Simulation summary

Task: estimate the PET-OMat-S (machine-learned potential) result for CoRuAg₁₄ (space group No. 65).
Answer: K0 96 GPa